DFT results

Calculations on barium sulfide (Ba2S3) in I4_1md (temperature: 300, grain: 20, mass of: S, mass: 8.0) with Boltzmann equation in r²SCAN, with S's mass set to 8 yield a direction-averaged κ_L (20 nm grains, 300 K, r²SCAN phonon BTE, one element's mass changed) of 0.67 W/m·K.